Calculated properties

1. Hf$_{4}$AlC$_{2}$Te in P-6m2: PET-OMat-S (machine-learned potential) volume per atom 17.3 Å3/atom
2. NiRuCuGe in F-43m: r²SCAN volume per atom 12.3 Å3/atom
3. CaIr in Pm-3m: r²SCAN volume per atom 19.4 Å3/atom
4. CuAlSn2As4 in I-4: r²SCAN volume per atom 24.8 Å3/atom
5. ScGaSb$_{2}$ in P2/m: r²SCAN+rVV10 volume per atom 26.7 Å3/atom
6. CaSc$_{2}$ZrO$_{6}$ in R-3: SevenNet-0 (machine-learned potential) volume per atom 14.4 Å3/atom
7. W$_{2}$MoSe$_{4}$S$_{2}$ in P3m1: r²SCAN+rVV10 volume per atom 20.4 Å3/atom
8. Zr3PdNiCuAl3 in P-6, -0.75% biaxial strain in the (11-20) plane: r²SCAN volume per atom 16.5 Å3/atom